Q: What does r2SCAN give for bct elemental silicon (I4/mmm)?
A: The cell volume V is 169.8 Å³ and the number of atoms in the cell is 8.

Q: What does PBEsol give for KYF4 (R-3m)?
A: The unit-cell volume (hexagonal axes, Z = 3) is 282.0 Å³.

Task: estimate the r2SCAN result for YNiAl11 (C2/m).
Answer: volume of the unit cell 428.0 Å³ and number of formula units Z 2

Task: estimate the SevenNet-l3i5 (machine-learned potential) result for Na2TaNbO6 (C2).
Answer: conventional cell volume 281.6 Å³, number of formula units Z 2 and volume per atom 14.08 Å³

Q: What does PBE give for cubic V4GaS8?
A: The unit cell volume is 927.3 Å³, the number of atoms in the cell is 52 and the volume per atom is 17.83 Å³.

Q: What does r2SCAN give for Fe2Pt5Ni3 (P4/mmm)?
A: The volume of the conventional unit cell is 134.3 Å³ and the number of atoms in the cell is 10.

Task: estimate the Stillinger-Weber (force field) result for CdZnS2 (P-4m2).
Answer: conventional cell volume 88.63 Å³, number of atoms in the cell 4 and volume per atom 22.16 Å³

Q: What does PBEsol give for AlW2Mo5 (I4/mmm)?
A: The unit cell volume (16 atoms) is 244.9 Å³ and the volume per atom is 15.30 Å³.

Task: estimate the PBEsol result for Fe3Pt4Ni5 (Amm2).
Answer: conventional cell volume (24 atoms) 297.2 Å³

Task: estimate the r2SCAN result for SrPdZn2 (Cmcm).
Answer: unit cell volume (Z = 4) 344.8 Å³ and volume per atom 21.55 Å³

Q: What does MACE-MPA-0 (machine-learned potential) give for NaLuTi2O6 (Amm2)?
A: The volume of the unit cell is 238.3 Å³, the number of atoms in the cell is 20 and the volume per atom is 11.91 Å³.

Q: What does PBEsol give for Ta4GaSe4S4 (F-43m)?
A: The unit cell volume is 1069 Å³ and the number of atoms in the cell is 52.